Computed values

## monoclinic Ni2CuZn (space group Cm)
r2SCAN meta-GGA results
mean Bader basin volume (Ni): 11.4 Å³
mean Bader basin volume (Cu): 11.2 Å³
mean Bader basin volume (Zn): 10.9 Å³

## rhombohedral Ti3Cr2Tc2(02-21) (space group R-3m)
r2SCAN meta-GGA results
surface energy: 2.56 J/m2

## Fe2NiGa (space group I4/mmm)
r2SCAN meta-GGA results
interband ε2 (3 eV): 10
interband ε2 (5 eV): 6.7

## hexagonal MoAu7 (space group P-6m2)
v2-sregTM results
density of states within about 0.2 eV of the Fermi level: 0.612 states/eV per atom

## tetragonal Hg2GeSiAs4 (space group I-4), Hg-site Li, Wyckoff 2c, x = 0, y = 0.5, z = 0.25, in the chemical potential limit that most favors the defect
r2SCAN+rVV10 with HSE06 band edges results
formation energy with Fermi level in mid gap: 0.11 eV

## CsAgUS3 (space group Cmcm)
r2SCAN+rVV10 results
energy above hull: 0.0 meV/atom
cohesive energy: 4.62 eV/atom
density: 5.84 g/cm³
formation energy with spin-orbit coupling: -1.425 eV/atom

## monoclinic KB3H8 (space group P2_1/m), p-type carriers
r2SCAN + spin-orbit coupling results
highest power factor over relaxation time (300 K): 14 ×10¹⁰ W/(m K² s)
highest power factor over relaxation time (600 K): 25 ×10¹⁰ W/(m K² s)
highest power factor over relaxation time (900 K): 28 ×10¹⁰ W/(m K² s)

## tetragonal double perovskite Sr2GaSbO6, small electron polaron
r2SCAN meta-GGA results
remark: no self-trapped carrier was found
trapping energy: 0.00 eV

## orthorhombic Y2HfO5 (space group Cmcm)
r2SCAN meta-GGA results
electron Frohlich coupling: 1.89
electron polaron binding: 147 meV
electron polaron mass: 0.76 m_e
hole Frohlich coupling: 3.74
hole polaron binding: 299 meV
hole polaron mass: 5.4 m_e

## monoclinic IrCo2Cu2Al5 (space group C2/m), Al-site Si (next to 3 Al, 3 Co, 3 Cu and 2 Ir), sublattice concentration 1/15
r2SCAN meta-GGA results
substitution energy: -0.03 eV

## beta-SiC, C-site B next to Si-site B
HSE06 hybrid DFT results
transition level above valence band (+1/0): 0.04 eV
transition level below conduction band (+1/0): 2.19 eV
transition level above valence band (0/-1): 1.52 eV
transition level below conduction band (0/-1): 0.71 eV
transition level above valence band (-1/-2): 1.84 eV
transition level below conduction band (-1/-2): 0.39 eV

## 4H-AlN (space group P63mc)
Boltzmann equation in the hybrid HSE06 results
share of the lattice thermal conductivity that is tunnelling between modes at 300 K by the Boltzmann equation in HSE06: 0.08 %
ratio of the best direction's lattice thermal conductivity to the worst's at 300 K by the Boltzmann equation in HSE06: 1.29
lattice thermal conductivity in its worst direction at 300 K by the Boltzmann equation in HSE06: 200.88 W/(m K)
mean width of the phonons, as a share of their frequency, at 300 K by the Boltzmann equation in HSE06: 0.19 %
mean lattice thermal conductivity at 300 K by the Boltzmann equation in HSE06: 239.12 W/(m K)
mean lattice thermal conductivity in HSE06 at 300 K in grains of 20 nm: 31.5 W/(m K)
observed: AlN (phase not stated): thermal conductivity 180 W/(m K) (ceramic, sintered with 8% Y2O3, yttrium aluminate second phase)

## α-quartz GeO2, Ge-site Si next to Ge-site Y
HSE06 hybrid DFT results
remark: Si_Ge–Y_Ge can rearrange into a lower defect; the host may rearrange around Si_Ge–Y_Ge(+2); another spin is within 0.1 eV
net spin moment (charge +2): 3 μB

## AgAuO2 (space group P21/c), interstitial O, in equilibrium with the phases into which the crystal would decompose
r2SCAN with HSE06 band edges results
remark: further charges may be stable
formation energy with Fermi level at valence band top (charge 0): 1.79 eV
formation energy with Fermi level at valence band top (charge -1): 3.63 eV
formation energy with Fermi level at valence band top (charge -2): 5.84 eV

## hexagonal SrAg4Al6 (space group P-6m2)
r2SCAN meta-GGA results
width of hyperbolic range: 0.00 eV
mean interband ε2 from 800 to 2500 nm: 56

## cubic BaZn4Sn12 (space group Im-3)
r2SCAN meta-GGA results
field gradient's asymmetry (Sn): 0.07